{"formula": "Bi6LaY5", "sg": "C2/m", "case": "uniaxial strain ∥ [100]: -1.6%", "xc": "WC", "density of states within about 0.4 eV of the Fermi level [states/eV per atom]": 0.180}
{"formula": "O6Pb2TiZr", "sg": "Cc", "xc": "r2SCAN", "energy above hull [meV/atom]": 31, "cohesive energy [eV/atom]": 5.92, "density [g/cm³]": 7.89, "formation energy with spin-orbit coupling [eV/atom]": -2.550}
{"formula": "AlPtRuZn", "sg": "F-43m", "xc": "r2SCAN", "states at the Fermi level per eV per atom of its element (Ru 4d)": 0.62, "states at the Fermi level per eV per atom of its element (Pt 5d)": 0.14, "states at the Fermi level per eV per atom of its element (Zn 3d)": 0.017, "states at the Fermi level per eV per atom of its element (Al 3p)": 0.14}
{"formula": "Ga2MgZn", "sg": "Pnma", "xc": "r2SCAN", "colour CIELAB (L*)": 90, "colour CIELAB (a*)": -1, "colour CIELAB (b*)": -2, "colour CIELAB (C*)": 2}
{"formula": "SrIn6Ga2", "sg": "P4/mmm", "case": "neutral In-on-Sr antisite, 36-atom cell", "xc": "PBEsol", "density of states within about 0.4 eV of the Fermi level [states/eV per atom]": 0.445}
{"formula": "Tl2CaP4O12", "sg": "I-4", "xc": "r2SCAN", "electron mass (in the ab plane) [m_e]": 2.5, "electron mass (along c) [m_e]": 0.69}
{"formula": "IrLa6S2Se3", "sg": "C2/m", "xc": "r2SCAN+rVV10", "elastic constant (C46) [GPa]": -9.8}
{"formula": "TiCl3", "sg": "P-1", "xc": "r2SCAN+U+rVV10", "elastic constant (C11) [GPa]": 51.0, "elastic constant (C12) [GPa]": 16.9, "elastic constant (C13) [GPa]": 4.4, "elastic constant (C22) [GPa]": 46.5, "elastic constant (C23) [GPa]": 5.8, "elastic constant (C33) [GPa]": 25.6}
{"formula": "AmO9Sb3", "sg": "Cmcm", "xc": "r2SCAN", "energy of formation [eV/atom]": -1.87}
{"formula": "Cu3O4P", "sg": "P-3m1", "case": "electrons", "xc": "HSE06 + SOC", "Seebeck coefficient at 300 K (doping 1e+18 per cm³) [μV/K]": -532, "Seebeck coefficient at 300 K (doping 1e+19 per cm³) [μV/K]": -336, "Seebeck coefficient at 300 K (doping 1e+20 per cm³) [μV/K]": -159, "Seebeck coefficient at 300 K (doping 1e+21 per cm³) [μV/K]": -31}
{"formula": "pyrochlore Lu2O7Sn2", "case": "cerium substitutional on lutetium (Ce_Lu)", "xc": "r2SCAN with HSE06 band edges", "remark": "further charges may be stable", "zero phonon line (hole capture at charge 0) [eV]": 2.79, "relaxation energy (hole capture at charge 0) [eV]": 0.85, "mean phonon energy (hole capture at charge 0) [meV]": 67, "lower bound on the Huang Rhys factor (hole capture at charge 0)": 12.8, "classical barrier to nonradiative capture (hole capture at charge 0) [eV]": 1.10, "emission peak if radiative (hole capture at charge 0) [eV]": 1.94}
{"formula": "AgCuF6Fr2", "sg": "I4/mmm", "xc": "r2SCAN", "nearest neighbours (Cu–F) [Å]": 1.93, "nearest neighbours (Ag–F) [Å]": 2.33, "nearest neighbours (Fr–F) [Å]": 3.11}
{"formula": "BaGdCo2O5", "sg": "P4/mmm", "xc": "r2SCAN+U", "magnetisation [T]": 0.71, "spin polarisation at Fermi level [%]": 6}
{"formula": "F5W", "sg": "C2/c", "xc": "r2SCAN+U+rVV10", "bulk modulus [GPa]": 26}
{"formula": "Hg3Mg5S5Se3", "sg": "P3m1", "xc": "PET-MAD-S 1.6 (machine-learned potential)", "bulk modulus [GPa]": 53}
{"formula": "TaSbO5", "sg": "Cc", "xc": "r2SCAN+rVV10", "density [g/cm³]": 7.82, "energy above competing phases [meV/atom]": -18, "cohesive energy [eV/atom]": 5.96}
{"formula": "Li5BS4", "sg": "Pmmn", "xc": "r2SCAN", "nearest neighbours (B–S) [Å]": 1.97, "nearest neighbours (Li–S) [Å]": 2.41}
{"formula": "BN2Zr4", "sg": "C2/m", "xc": "r2SCAN", "energy of formation [eV/atom]": -1.34}
{"formula": "AgBaErS3", "sg": "C2/m", "case": "neutral missing sulfur atom (v_S), sulfur-rich environment, lattice site 2d at (x, y, z) = (0, 0.5, 0.5)", "xc": "r2SCAN", "unrelaxed formation energy [eV]": 3.91, "change of net moment without 4f moments [μB]": 0.0}
{"formula": "GaInSr2", "sg": "P21/m", "xc": "r2SCAN", "bulk modulus [GPa]": 30}
{"formula": "Ga4Np", "sg": "Imma", "xc": "r2SCAN", "bulk modulus [GPa]": 78}
{"formula": "C32Hf24Mo8O", "sg": "Cm", "case": "spin polarization neglected", "xc": "r2SCAN", "density [g/cm³]": 11.73, "cohesive energy [eV/atom]": 7.63, "states at Fermi level [per eV per atom]": 0.195}
{"formula": "NaLi6BiO6", "sg": "R-3m", "xc": "r2SCAN", "quadrupole coupling size (Li) [MHz]": 0.181, "highest NQR line (Li) [MHz]": 0.091, "field gradient Vzz (Bi) [×10²¹ V/m²]": 11.5, "field gradient's asymmetry (Bi)": 0.00, "quadrupole coupling size (Bi) [MHz]": 117, "highest NQR line (Bi) [MHz]": 19.5}
{"formula": "ReH7C2O5", "sg": "P-1", "xc": "r2SCAN+rVV10", "elastic constant (C45) [GPa]": 0.1, "elastic constant (C46) [GPa]": 1.4, "elastic constant (C56) [GPa]": 0.4}